First-principles data

TlPbCuSiO4 (No. 14) by r²SCAN+U => volume of the conventional unit cell 553.3 Å³, number of atoms in the cell 32, volume per atom 17.29 Å³
Li2PbGeSe4 (I-42m) by PET-OMat-S (machine-learned potential) => unit cell volume (16 atoms) 393.1 Å³, volume per atom 24.57 Å³
La4Zr4BiPb3 (No. 107) by PET-MAD-S 1.6 (machine-learned potential) => volume of the conventional unit cell 708.2 Å³, number of atoms in the cell 24
Zr2NTe (No. 25) by SevenNet-l3i5 (machine-learned potential) => unit cell volume 74.78 Å³, number of formula units Z 1
Pt7Cu3 (No. 12) by DFT-r2SCAN => conventional cell volume 285.2 Å³, number of atoms in the cell 20
ZrVSi2 (No. 47) by PET-OMAD-S (machine-learned potential) => unit-cell volume 60.16 Å³, number of formula units Z 1
PbF2 (Fm-3m) by DFT-PBEsol => unit-cell volume 204.7 Å³, number of formula units Z 4
CoCuInBi (No. 26) by DFT-PBEsol => unit cell volume 140.7 Å³, number of atoms in the cell 8
Ti4GeC2Bi (No. 187) by DFT-r2SCAN => conventional cell volume 116.9 Å³, number of atoms in the cell 8
Bi4S3Te3 (R3m) by MACE-MPA-0+D3(BJ) (machine-learned potential) => unit-cell volume (hexagonal axes) 886.9 Å³, number of atoms in the cell 30
Sr2TiNbO6 (No. 123) by CHGNet 0.3.0 (machine-learned potential) => cell volume V 130.1 Å³, number of atoms in the cell 10
rock-salt PbSe by DFT-r2SCAN => unit cell volume (Z = 4) 235.7 Å³
Ti2PtAl3 (No. 65) by EAM (force field) (remark: doubtful: it relaxed to a cell whose proportions differ from the given one's by over 8%) => volume of the unit cell (Z = 2) 197.7 Å³
VTiSi (No. 139) by MACE-MPA-0 (machine-learned potential) => unit-cell volume (Z = 4) 174.2 Å³, volume per atom 14.51 Å³
Ag2FeSnS4 (No. 42) by BEEF-vdW => unit cell volume 762.5 Å³, number of formula units Z 4
double perovskite Cs2NaHoCl6 by r²SCAN+rVV10 => volume of the conventional unit cell 1194 Å³, number of formula units Z 4
Ca2Pd2TeSeO12 (No. 5) by HISS => conventional cell volume 440.6 Å³, number of formula units Z 2
MgPb3Se4 (P-43m) by DFT-HSE06 => volume of the unit cell 290.7 Å³, number of atoms in the cell 8
TlTiWO5F (No. 46) by DFT-r2SCAN => volume of the conventional unit cell (36 atoms) 545.0 Å³
ZrS2 (No. 137) by DFT-PBE => unit cell volume (Z = 2) 124.9 Å³, volume per atom 20.82 Å³
AgPdSn (No. 166) by DFT-PBEsol => unit cell volume (hexagonal axes) 354.0 Å³, number of atoms in the cell 18
FrInTe2 (P63/mmc) by DFT-r2SCAN => cell volume 310.5 Å³, number of formula units Z 2
FePtNi6 (No. 63) by EAM (force field) => volume of the conventional unit cell 356.0 Å³, number of formula units Z 4, volume per atom 11.13 Å³
AgScPbO4 (No. 82) by DFT-r2SCAN => cell volume V 260.9 Å³, number of formula units Z 2